First-principles data

[GGA-PBEsol] NbP2 in C2/m: cell volume = 187.2 Å³, number of atoms in the cell = 12
[LDA] V2MoAl in P42/mmc: volume of the conventional unit cell (8 atoms) = 108.9 Å³, volume per atom = 13.62 Å³
[optB88-vdW] Ba3Dy2P4S16 in Pbcn: volume of the conventional unit cell (100 atoms) = 2489 Å³
[r²SCAN+rVV10] Cs3Pb2CuCl9 in P-3m1: conventional cell volume = 456.3 Å³, number of formula units Z = 1
[PET-OMat-S (machine-learned potential)] Zr4AgGa in I422: unit-cell volume (12 atoms) = 252.1 Å³, volume per atom = 21.01 Å³
[PET-OMAD-S (machine-learned potential)] MgHg4Te5 in I-4m2: unit-cell volume = 687.4 Å³, number of atoms in the cell = 20
[LDA] MnP in Cmcm: cell volume = 87.07 Å³, number of formula units Z = 4
[r²SCAN] YPt4Ga2Al in R-3m: volume of the conventional unit cell (hexagonal axes, Z = 3) = 405.1 Å³